Computed values

V2WMoSi4 (Pmm2)
functional: HISS
remark: doubtful: it relaxed to a cell whose proportions differ from the given one's by over 8%
unit cell volume (8 atoms): 109.4 Å³

trigonal AlGa₂N₂As (P3m1)
functional: HSE
conventional cell volume: 171.6 Å³
number of atoms in the cell: 12
volume per atom: 14.30 Å³

trigonal MoNbCo₂S₆ (P3m1)
functional: r2SCAN+rVV10
unit-cell volume (Z = 4): 682.0 Å³

rhombohedral PbCdBaP₂ (R3̄m)
functional: r²SCAN
unit cell volume (hexagonal axes): 847.8 Å³
number of atoms in the cell: 30
volume per atom: 28.26 Å³

PtCu5Al4 (P3m1)
functional: r²SCAN
cell volume V (10 atoms): 135.2 Å³

rhombohedral GaTa₂Ge (R3m)
functional: PET-OMAD-S (machine-learned potential)
unit cell volume (hexagonal axes): 197.9 Å³
number of formula units Z: 3

rhombohedral RuCo₂La (R3̄m)
functional: r²SCAN
conventional cell volume (hexagonal axes, Z = 3): 227.6 Å³

triclinic TaLa₂LiS₄O₂ (P1)
functional: vdW-DF2
unit-cell volume: 215.1 Å³
number of atoms in the cell: 10

vacancy-ordered double perovskite rubidium hafnium chloride
functional: PET-MAD-S 1.6 (machine-learned potential)
unit cell volume (36 atoms): 1054 Å³

monoclinic RuAsSe (P2₁/c)
functional: r2SCAN+rVV10
unit cell volume (12 atoms): 210.1 Å³

monoclinic Hg₂MgTe₃ (Cc)
functional: r2SCAN+rVV10
volume of the conventional unit cell (24 atoms): 822.0 Å³

tetragonal Ti₂YLaO₆ (I4̄2m)
functional: MACE-MPA-0 (machine-learned potential)
unit-cell volume (Z = 2): 241.3 Å³

orthorhombic Pd₃SrSi (Imma)
functional: r²SCAN
unit cell volume: 400.6 Å³
number of formula units Z: 4
volume per atom: 20.03 Å³

K3LaBi2S6 (C2/m)
functional: r2SCAN+rVV10
cell volume V: 657.6 Å³
number of formula units Z: 2

rhombohedral BiAu₂Se (R3̄m)
functional: HSE
unit cell volume (hexagonal axes, 12 atoms): 273.7 Å³
volume per atom: 22.81 Å³

BaCdCl4 (I41/a)
functional: r2SCAN+rVV10
volume of the conventional unit cell (24 atoms): 702.2 Å³

monoclinic CrO₂ (chromium dioxide) (C2/m)
functional: r2SCANh
volume of the conventional unit cell (30 atoms): 288.9 Å³

tetragonal TiHfPb₂O₆ (P4/mmm)
functional: r2SCAN+rVV10
unit cell volume: 129.5 Å³
number of formula units Z: 1

tetragonal AgZn₃Ca₈ (P422)
functional: HSE
volume of the conventional unit cell (12 atoms): 386.1 Å³
volume per atom: 32.17 Å³

MnRh5 (Amm2)
functional: r²SCAN
unit cell volume (Z = 2): 164.6 Å³
volume per atom: 13.72 Å³

hexagonal SnCdBa (P6₃/mmc)
functional: mBEEF
unit cell volume (6 atoms): 208.4 Å³

monoclinic PbInTlBr₂I₂ (Cm)
functional: r2SCANh
cell volume V (14 atoms): 551.2 Å³

MnPdNi2 (R3m)
functional: MACE-MPA-0 (machine-learned potential)
remark: not the ground state
cell volume V (hexagonal axes): 154.9 Å³
number of formula units Z: 3

cubic Se (selenium) (Pm3̄m)
functional: SevenNet-l3i5 (machine-learned potential)
unit cell volume (1 atom): 22.61 Å³

orthorhombic Ni₆Pt₅Fe (Immm)
functional: GGA-PBEsol
unit cell volume (24 atoms): 301.5 Å³

tetragonal Au₂Zr (I4/mmm)
functional: r²SCAN
cell volume: 112.5 Å³
number of formula units Z: 2

rhombohedral Zn₂Cd₂MgTe₅ (R3m)
functional: PBEsol+U
unit cell volume (hexagonal axes): 942.1 Å³
number of atoms in the cell: 30
volume per atom: 31.40 Å³

tetragonal GaInNa₂Se₄ (I4̄)
functional: HSE
unit cell volume: 459.3 Å³
number of atoms in the cell: 16
volume per atom: 28.71 Å³

triclinic GaHg₂CuTe₂S₂ (P1)
functional: GGA-PBEsol
cell volume V (8 atoms): 204.6 Å³
volume per atom: 25.58 Å³

LiCaUF8 (I-4)
functional: r2SCAN+U
volume of the conventional unit cell: 298.3 Å³
number of atoms in the cell: 22

tetragonal UOS (uranium oxysulphide) (P4/nmm)
functional: r²SCAN
unit cell volume (6 atoms): 99.78 Å³

monoclinic BaP₂O₆ (barium metaphosphate) (C2/c)
functional: r²SCAN
unit cell volume (36 atoms): 461.3 Å³
volume per atom: 12.81 Å³